| crystal | symmetry | functional | remark | result |
|---|---|---|---|---|
| Pd2CuAs | Fm-3m | r2SCAN | - | volume of the unit cell 229.7 Å³; number of formula units Z 4 |
| In2GaP3 | C2/m | PET-OMat-S (machine-learned potential) | - | unit cell volume (12 atoms) 238.0 Å³ |
| Mn2Sb3O6Cl | P2/c | r2SCAN+U+rVV10 | - | conventional cell volume (Z = 4) 799.2 Å³; volume per atom 16.65 Å³ |
| BaSrAl4O8 | P1 | PBEsol | - | unit-cell volume (14 atoms) 200.0 Å³; volume per atom 14.28 Å³ |
| MnCoGeSi11 | P2_1 | PBE | - | unit-cell volume (Z = 2) 423.9 Å³ |
| NaCrVF6 | P-31c | r2SCAN+U | - | cell volume (18 atoms) 230.8 Å³; volume per atom 12.82 Å³ |
| CsSbS2 | P2_1/c | rev-vdW-DF2 | - | unit cell volume (Z = 4) 515.7 Å³ |
| HfTeO5 | C2/c | HSE06 | - | volume of the conventional unit cell (Z = 4) 348.0 Å³ |
| In4PAs2Sb | Aem2 | PBE | - | unit cell volume (32 atoms) 972.8 Å³ |
| Ag2Al2SeS3 | C2 | PBEsol+D3 | - | unit-cell volume 337.0 Å³; number of atoms in the cell 16 |
| ZrZn2Ga | Fm-3m | PBEsol | - | unit cell volume 260.3 Å³; number of formula units Z 4; volume per atom 16.27 Å³ |
| NbAu2 | P6/mmm | SCAN | - | unit cell volume 51.00 Å³; number of formula units Z 1; volume per atom 17.00 Å³ |
| Y3Pd4As4 | Immm | PET-OMat-S (machine-learned potential) | - | cell volume V 434.7 Å³; number of atoms in the cell 22 |
| CdZn5Se3Te3 | P3m1 | SG4 | - | unit cell volume (12 atoms) 312.2 Å³ |
| ScNbZr6 | P-6m2 | r2SCAN | - | cell volume 182.4 Å³; number of formula units Z 1 |
| Ba2SrTi3O9 | Pmm2 | rigid-ion Morse (force field) | doubtful | volume of the unit cell (15 atoms) 188.6 Å³ |